First-principles data

ordered Mg0.5Cd0.5S0.5Se0.5 (Pmm2, No. 25), -0.8% biaxial strain in the (010) plane by r2SCAN -> largest Mg–ligand distance in the first coordination shell 2.554 Å, strain component in the direction normal to (010) 0.787 %